Simulation summary

| Compound | Theory | Remark | Result |
|---|---|---|---|
| amorphous (Al2O3)0.351(SiO2)0.473(HfO2)0.176 | r2SCAN+rVV10 | a learned potential made the glass | harmonic heat capacity at 500 K 0.745 J/(g K); harmonic heat capacity at 600 K 0.787 J/(g K) |
| amorphous Fe73B18Ni9 | DFT-r2SCAN | a learned potential made the glass | harmonic heat capacity at 500 K 0.491 J/(g K); harmonic heat capacity at 600 K 0.500 J/(g K) |
| amorphous La51Ta49 oxide | r2SCAN+rVV10 | a learned potential made the glass | harmonic heat capacity at 500 K 0.352 J/(g K); harmonic heat capacity at 600 K 0.362 J/(g K) |
| amorphous (TiO2)0.554(HfO2)0.316(Ta2O5)0.13 | r2SCAN+rVV10 | a learned potential made the glass | harmonic heat capacity at 500 K 0.460 J/(g K); harmonic heat capacity at 600 K 0.477 J/(g K) |
| amorphous Ti70Zr22Cu8 (at.%) | DFT-r2SCAN | a learned potential made the glass | harmonic heat capacity at 100 K 0.264 J/(g K); harmonic heat capacity at 150 K 0.337 J/(g K); harmonic heat capacity at 200 K 0.371 J/(g K); harmonic heat capacity at 250 K 0.389 J/(g K); harmonic heat capacity at 300 K 0.400 J/(g K); harmonic heat capacity at 400 K 0.410 J/(g K) |
| amorphous Ni60B40 | DFT-r2SCAN | a learned potential made the glass | harmonic heat capacity at 500 K 0.576 J/(g K); harmonic heat capacity at 600 K 0.591 J/(g K) |
| amorphous Si15Sb9Te76 (at.%) | r2SCAN+rVV10 | a learned potential made the glass | harmonic heat capacity at 100 K 0.170 J/(g K); harmonic heat capacity at 150 K 0.191 J/(g K); harmonic heat capacity at 200 K 0.202 J/(g K); harmonic heat capacity at 250 K 0.209 J/(g K); harmonic heat capacity at 300 K 0.212 J/(g K); harmonic heat capacity at 400 K 0.217 J/(g K) |
| amorphous Si0.91Y0.09O1.5N0.31 | r2SCAN+rVV10 | a learned potential made the glass | harmonic heat capacity at 100 K 0.231 J/(g K); harmonic heat capacity at 150 K 0.371 J/(g K); harmonic heat capacity at 200 K 0.490 J/(g K); harmonic heat capacity at 250 K 0.591 J/(g K); harmonic heat capacity at 300 K 0.676 J/(g K); harmonic heat capacity at 400 K 0.804 J/(g K) |